First-principles data

orthorhombic perovskite cadmium hafnate | r2SCAN with spin–orbit coupling | r2SCAN band gap with spin-orbit coupling: 3.09 eV
C12H8CdI2N4O in P21 | r2SCAN with spin–orbit coupling | r2SCAN band gap with spin-orbit coupling: 1.92 eV